Within r2SCAN, of the electrons alone, at long wavelengths, InSbF6 (R-3) is found to have an index of refraction of 1.643 and a birefringence Δn of 0.035. TlCs2Sb (Fm-3m) was studied in HSE06, of the electrons alone, at long wavelengths, where its birefringence Δn equals 0.000 and its index of refraction equals 4.470. Sn2CdNi5Li2 (R3m) was studied in r2SCAN, where its average volume per atom equals 13.5 Å³/atom. Ir3Mo (P-6m2) was studied in PBEsol, where its ρ0λ within the basal plane equals 6.028 10⁻¹⁶ Ω m² and its bulk resistivity × MFP, c direction equals 8.536 10⁻¹⁶ Ω m².